| Crystal | Space group | Functional | Hole transport effective mass m*$_σ$ from HSE06 bands [m₀] |
|---|---|---|---|
| chalcopyrite MgSiP2 | I-42d | a thermal average over PBEsol's bands (fitted to HSE06's, with spin-orbit coupling) | 0.520 |